{"formula": "CdIn₂GeN₄", "sg": "I4̄2m, tetragonal", "case": "calculated at 600 K", "xc": "r²SCAN", "κL along a in a single 100 nm grain [W m⁻¹ K⁻¹]": 8.2, "grain-interior phonon thermal conductivity parallel to b at 100 nm grain size [W m⁻¹ K⁻¹]": 8.2, "lattice thermal conductivity along the c axis within a single 100 nm grain [W m⁻¹ K⁻¹]": 7.2}
{"formula": "CaMg6NiO8", "sg": "P4/mmm", "case": "at 600 K", "xc": "r²SCAN+U", "κL along a in a single 100 nm grain [W m⁻¹ K⁻¹]": 5.4, "grain-interior phonon thermal conductivity parallel to b at 100 nm grain size [W m⁻¹ K⁻¹]": 5.4, "lattice thermal conductivity along the c axis within a single 100 nm grain [W m⁻¹ K⁻¹]": 4.3}
{"formula": "BaRuSbO₆", "sg": "P312, trigonal", "case": "calculated at 600 K", "xc": "r²SCAN", "κL along a in a single 100 nm grain [W m⁻¹ K⁻¹]": 3.4, "grain-interior phonon thermal conductivity parallel to b at 100 nm grain size [W m⁻¹ K⁻¹]": 3.4, "lattice thermal conductivity along the c axis within a single 100 nm grain [W m⁻¹ K⁻¹]": 1.4}
{"formula": "CsTi₂Cl₇", "sg": "P2₁/m, monoclinic", "case": "calculated at 600 K", "xc": "r²SCAN+U+rVV10", "κL along a in a single 100 nm grain [W m⁻¹ K⁻¹]": 0.27, "grain-interior phonon thermal conductivity parallel to b at 100 nm grain size [W m⁻¹ K⁻¹]": 0.76, "lattice thermal conductivity along the c axis within a single 100 nm grain [W m⁻¹ K⁻¹]": 0.35}